First-principles data

When YbSn3 in Pm-3m is calculated with GGA-PBEsol, the volume of the conventional unit cell (Z = 1) is 99.20 Å³. When Au4Pb in I4/m is calculated with PET-OMAD-S (machine-learned potential), the volume of the conventional unit cell is 193.1 Å³, the number of formula units Z is 2 and the volume per atom is 19.31 Å³. When AuCu7O4 in P2/m is calculated with WC, the volume of the conventional unit cell is 156.1 Å³, the number of formula units Z is 1 and the volume per atom is 13.01 Å³. We ran r²SCAN on TiTa4Nb in P-3m1 and found that its volume of the conventional unit cell is 107.3 Å³, its number of atoms in the cell is 6 and its volume per atom is 17.88 Å³. We ran GGA-PBEsol on La2MgSi2S2 in R-3m and found that its volume of the conventional unit cell (hexagonal axes, 21 atoms) is 445.4 Å³. When matlockite-type BaFI in P4/nmm is calculated with GGA-PBEsol, the volume of the conventional unit cell (Z = 2) is 166.4 Å³. When Sn8Ge7Si in P3m1 is calculated with PET-OMat-S (machine-learned potential), the volume of the conventional unit cell is 478.7 Å³ and the number of formula units Z is 1. When Y4AsBiSb2 in Cmmm is calculated with r²SCAN, the volume of the conventional unit cell (16 atoms) is 463.2 Å³.